Calculated properties

ZnHg2BeTe4 (R3m, rhombohedral) by MACE-MPA-0 (machine-learned potential) => bulk modulus 42 GPa
ordered Cu4Se2.5S0.5 (F-43m, cubic) by r²SCAN => energy of formation -0.13 eV/atom